LaAsO3 [P21/c] by r2SCAN → vibrational entropy (50 K) 9.5 J/(mol K), vibrational entropy (100 K) 33.5 J/(mol K), vibrational entropy (200 K) 80.5 J/(mol K), vibrational entropy (298 K) 117.0 J/(mol K), vibrational entropy (600 K) 194.0 J/(mol K), vibrational entropy (1000 K) 255.0 J/(mol K)
Ga4PAs2Sb [Pmm2] by r2SCAN → mean linear thermal expansion coefficient at 300 K 6.271 10⁻⁶/K, mean Grüneisen parameter at 300 K 0.805, heat capacity at constant pressure at 300 K 185.04 J/(mol K), entropy at 298.15 K 255.68 J/(mol K)